First-principles data

crystal & space group & theory & unit cell volume (hexagonal axes) [Å³] & number of atoms in the cell \\
\hline
ScInO3 & R3c & OFR2 & 366.3 & 30 \\